| formula | symmetry | case | method | average surface energy [J/m²] | average of the principal surface stresses (mean of both faces, tension positive) [N/m] |
|---|---|---|---|---|---|
| VWP4 | Cm | (001) surface, ending in half a plane of P over P and W and, on the other side, ending in half a plane of P over V | r²SCAN | 1.69 | 0.7 |
| Gd5Au2Sb | I4/mcm | (110) face, top layer Gd2Sb2, then 2 Gd and, on the other side, top layer 2 Gd, then Au | r²SCAN | 1.10 | 1.5 |
| ZrTi3Sb4 | R3 | (01-12) surface, ending in Sb over TiSb | r²SCAN | 1.05 | 2.4 |
| BaNb2O6 | C2221 | (001) surface, ending in half a plane of Ba2O2 over 3 O | r²SCAN | 0.89 | 0.3 |
| NiSi2P3 | Imm2 | (011) face, top layer Ni, then P and, on the other side, top layer P, then Si | r²SCAN | 1.20 | -0.9 |
| Ta2V3Si | P63/mmc | (0001) surface, ending in 3 V over Ta and, on the other side, ending in Ta over Si | r²SCAN | 2.91 | 2.8 |